Computed values

Within PBEsol, a neutral platinum vacancy (site 3 of 4) in V2Pt9Zn (space group P4/mmm, no. 123) (relative to the pure elements, supercell of 48 atoms) is found to have an E_form of 1.86 eV. Within PET-OMAD-S (machine-learned potential), a neutral iridium vacancy (site 2 of 2) in Ir3B2 (space group Fdd2, no. 43) (30-site supercell, μ_B at the B-rich limit) is found to have an E_form of 1.95 eV. A neutral cadmium-on-zinc antisite in MgCd2ZnO4 (space group P2/m, no. 10) (relative to the pure elements, supercell of 32 atoms) was studied in r2SCAN+D3(BJ), where its E_form equals 0.80 eV. Within PBEsol, a neutral iron-on-zirconium antisite in C15 ZrFe2 (space group Fd-3m, no. 227) (24-site supercell, μ_Fe at the Fe-rich limit) is found to have an E_form of 0.20 eV. Within r²SCAN, a neutral germanium vacancy in C49 hafnium digermanide (Ge-rich growth conditions, 4c site at fractional coordinates (0, 0.44, 0.25)) is found to have an E_form of 0.48 eV. Within HSE06, a neutral tin-on-silicon antisite (site 9 of 10) in SnGe3Si10 (space group R3m, no. 160) (relative to the pure elements, supercell of 42 atoms) (remark: doubtful: it includes the strain energy of another functional's geometry) is found to have an E_form of 0.34 eV. Within PBEsol, a neutral phosphorus-on-antimony antisite in Ca2Sc2Sb2P (space group I4/mmm, no. 139) (relative to the pure elements, supercell of 35 atoms) is found to have an E_form of 0.20 eV. Within HSE06, a neutral oxygen vacancy in Sr2TlSbO6 (space group R-3, no. 148) (relative to the pure elements, supercell of 30 atoms) (remark: doubtful: it includes the strain energy of another functional's geometry) is found to have an E_form of 2.61 eV. A neutral O vacancy in BaSi4O9 (space group P321) (site 3f at 0.53 0 0.5, O-rich) was studied in r²SCAN, where its E_form equals 5.96 eV. Within PBEsol, a neutral nickel-on-titanium antisite in MgTiNi4 (space group F-43m, no. 216) (relative to the pure elements, supercell of 24 atoms) is found to have an E_form of 2.02 eV. Within PBEsol, a neutral platinum vacancy in Pt3Pd3Zn (space group P6_3/m, no. 176) (relative to the pure elements, supercell of 28 atoms) is found to have an E_form of 1.14 eV. A neutral Al vacancy in ZrTa2AlC2 (space group P63/mmc) (48-atom cell, from the pure elements) was studied in r2SCAN+D3(BJ)-ATM, where its E_form equals 3.57 eV. A neutral carbon-on-nitrogen antisite in Sc8CN3S3 (space group R-3m, no. 166) (relative to the pure elements, supercell of 60 atoms) was studied in mBEEF (remark: doubtful: it includes the strain energy of another functional's geometry), where its E_form equals 2.12 eV. A neutral iron vacancy in FeTaTe3 (space group P2_1/m, no. 11) (iron-rich environment) was studied in r2SCAN+rVV10, where its E_form equals 0.54 eV. A neutral bismuth vacancy in BiRhSe (space group P2_13, no. 198) (bismuth-rich environment) was studied in r²SCAN, where its E_form equals 3.25 eV. Within PBEsol, neutral oxygen at an interstitial site in Sc2TeS (space group P6_3/mmc, no. 194) (relative to the pure elements, supercell of 32 atoms) is found to have an E_form of -2.63 eV. A neutral hydrogen vacancy in Cs2PdH2 (space group I4/mmm, no. 139) (relative to the pure elements, supercell of 25 atoms) was studied in MACE-MPA-0 (machine-learned potential), where its E_form equals 1.25 eV. Within PET-OMat-S (machine-learned potential), a neutral native silicon interstitial in HfCoSi (space group Pnma, no. 62) (relative to the pure elements, supercell of 24 atoms) is found to have an E_form of 3.06 eV. A neutral zinc-on-tantalum antisite in TaPdZn2 (space group P4/mmm, no. 123) (relative to the pure elements, supercell of 32 atoms) was studied in r2SCAN+SOC, where its E_form equals 0.41 eV. Within PET-OMat-S+D3(BJ) (machine-learned potential), a neutral phosphorus-on-arsenic antisite (next to 4 Nb and 2 Ta) in Ta2Nb4As3P3 (space group C2, no. 5) (relative to the pure elements, supercell of 36 atoms) is found to have an E_form of -0.71 eV. A neutral indium-on-platinum antisite in Rh2PtIn (space group I4/mmm, no. 139) (relative to the pure elements, supercell of 32 atoms) was studied in HSE06 (remark: doubtful: it includes the strain energy of another functional's geometry), where its E_form equals -1.20 eV. Within r²SCAN, a neutral aluminum-on-palladium antisite (next to 1 Al, 6 Pd and 7 Sc) in Sc2Pd3Al (space group P-3m1, no. 164) (relative to the pure elements, supercell of 48 atoms) is found to have an E_form of 0.90 eV. A neutral tin vacancy in Na2MnSnSe4 (space group I-4, no. 82) (relative to the pure elements, supercell of 32 atoms) was studied in HSE06 (remark: doubtful: it includes the strain energy of another functional's geometry), where its E_form equals 5.74 eV. Within PBEsol, a neutral silicon vacancy in SnGe10Si (space group P3m1, no. 156) (relative to the pure elements, supercell of 48 atoms) (remark: doubtful: a label or description may not fit the structure that was computed) is found to have an E_form of 1.85 eV.